First-principles data

Q: What does r2SCAN+rVV10 give for a cubic YZn (110)/cubic SrF2 (111) stack (remark: this method failed a lab check: work of separation)?
A: The separation work is 0.808 J/m².

Q: What does DFT-r2SCAN give for rhombohedral CsClO3 (cesium chlorate) (No. 160)?
A: The mean on-site force constant Φii of Cs is 30 N/m, the mean on-site force constant Φii of Cl is 799 N/m and the mean on-site force constant Φii of O is 264 N/m.

Q: What does HISS give for Ti2Cu3Ag (P-6m2)?
A: The volume is 14.2 Å³/atom.

Q: What does HSE12 give for Sr2Ir2AlSi (P4mm) (-4.5% biaxial strain in the (001) plane)?
A: The theoretical VBM–CBM gap is 0.00 eV.

Q: What does DFT-r2SCAN give for rhombohedral barium lanthanum iridium oxide Ba3LaIrO6 (No. 167) (calculated at 600 K)?
A: The median heat-carrier MFP is 12 nm, the median heat-carrier speed is 2.3 km/s and the median lifetime of the phonons responsible for heat conduction is 4.9 ps.

Q: What does rev-vdW-DF2 give for monoclinic BaH2S4 (No. 4)?
A: The volume is 20.4 Å³/atom.

Task: estimate the DFT-r2SCAN result for cubic copper scandium oxide Cu6ScO8 (No. 225).
Answer: imaginary part of the interband dielectric function at 3 eV 4.7 and imaginary part of the interband dielectric function at 5 eV 2.8

Task: estimate the DFT-HSE06 result for rhombohedral CsZnP3O9 (No. 146).
Answer: theoretical minimum direct band gap 7.03 eV and theoretical Eg (with SOC) 7.00 eV

Task: estimate the DFT-r2SCAN result for tetragonal intermetallic Ba5Ga3 (No. 140).
Answer: Fermi-level DOS projected onto Ba 5d orbitals (per eV per Ba atom) 0.81, Fermi-level DOS projected onto Ga 4s orbitals (per eV per Ga atom) 0.013 and Fermi-level DOS projected onto Ga 4p orbitals (per eV per Ga atom) 1.07

Task: estimate the DFT-r2SCAN result for tetragonal scandium iridium palladium boride ScIrPdB2 (No. 119).
Answer: B0 229 GPa

Task: estimate the PBEsol + spin-orbit coupling result for half-Heusler CaAuBi.
Answer: superconducting critical temperature Tc at μ* = 0.10 0.00 K and superconducting critical temperature Tc at μ* = 0.16 0.00 K

Q: What does DFT-r2SCAN give for orthorhombic Pb4MgTiNb2O12 (No. 25)?
A: The minimum Ti–O interatomic distance is 1.82 Å, the minimum Nb–O interatomic distance is 1.87 Å, the minimum Mg–O interatomic distance is 2.03 Å and the minimum Pb–O interatomic distance is 2.34 Å.